Calculated properties

We ran r2SCAN on KIr2P2 (space group I4/mmm) and found that its conventional cell volume (Z = 2) is 201.9 Å³.
When monoclinic Nb4Pt (space group C2/m, no. 12) is calculated with r2SCAN, the volume of the conventional unit cell is 172.4 Å³, the number of atoms in the cell is 10 and the volume per atom is 17.24 Å³.
When orthorhombic Cu2V2O7 (space group Fdd2, no. 43) is calculated with r2SCANh, the unit-cell volume is 1119 Å³, the number of formula units Z is 8 and the volume per atom is 12.72 Å³.
When monoclinic BaSnS2 (space group P21/c, no. 14) is calculated with PBEsol, the unit cell volume is 448.8 Å³ and the number of atoms in the cell is 16.